- Cu<sub>3</sub>Nb<sub>2</sub>S<sub>8</sub> (space group No. 164): rVV10 conventional cell volume 292.3 Å³, number of formula units Z 1
- HfO<sub>7</sub>Ta<sub>2</sub> (space group No. 176): r2SCAN+rVV10 conventional cell volume 250.0 Å³, number of atoms in the cell 20, volume per atom 12.50 Å³
- CS<sub>2</sub> (space group No. 64): rVV10 conventional cell volume 297.2 Å³, number of atoms in the cell 12
- Sr2ZnN2 (space group I4/mmm): r2SCAN+rVV10 conventional cell volume (10 atoms) 187.6 Å³
- As<sub>2</sub>PRbZn<sub>4</sub> (space group No. 123): r2SCAN conventional cell volume 173.6 Å³, number of atoms in the cell 8, volume per atom 21.70 Å³
- C<sub>3</sub>Lu<sub>2</sub>Mo<sub>2</sub> (space group No. 12): r2SCAN conventional cell volume 196.3 Å³, number of atoms in the cell 14
- uvarovite (Ca<sub>3</sub>Cr<sub>2</sub>O<sub>12</sub>Si<sub>3</sub>): r2SCAN+D3 conventional cell volume 1712 Å³, number of atoms in the cell 160
- Mg<sub>2</sub>Ni<sub>3</sub>O<sub>6</sub>Zn (space group No. 10): r2SCAN conventional cell volume 110.3 Å³, number of atoms in the cell 12
- Ge<sub>2</sub>Se<sub>8</sub>SiSn (space group No. 81): r2SCAN conventional cell volume 346.4 Å³, number of formula units Z 1, volume per atom 28.87 Å³
- Ga<sub>2</sub>O<sub>11</sub>Si<sub>4</sub> (space group No. 2): r2SCAN conventional cell volume 191.2 Å³, number of formula units Z 1, volume per atom 11.25 Å³
- C4Cl3CoO4Pb (space group R3): HSE06+D3 conventional cell volume (hexagonal axes, Z = 3) 832.7 Å³
- CaCdClP (space group No. 164): r2SCAN+rVV10 conventional cell volume (8 atoms) 194.7 Å³
- Ta2WMo (space group Immm): EAM (force field) conventional cell volume 133.9 Å³, number of atoms in the cell 8, volume per atom 16.74 Å³
- Cu<sub>4</sub>Se<sub>5</sub>Te (space group No. 59): r2SCAN conventional cell volume 419.2 Å³, number of formula units Z 2, volume per atom 20.96 Å³
- S<sub>4</sub>SiTi (space group No. 115): LDA conventional cell volume (Z = 1) 123.4 Å³, volume per atom 20.56 Å³
- bcc Fe (space group Im-3m): PBEsol conventional cell volume (2 atoms) 21.66 Å³, volume per atom 10.83 Å³